Simulation summary

* NSc<sub>5</sub>Si<sub>3</sub> (P6<sub>3</sub>/mcm): DFT (r2SCAN) daylight transmittance at a film thickness of 10 nm 28 %, plasmonic quality factor −ε<sub>1</sub>/ε<sub>2</sub> at 633 nm 0.00, reflectance R at λ = 633 nm 50 %, polarization-dependent reflectance difference (633 nm) 4 points, mean interband contribution to Im ε between 800 and 2500 nm 26.8, mean absorption cross section per unit volume of a small sphere in water at wavelengths from 700 to 1350 nm 5.3 μm² per μm³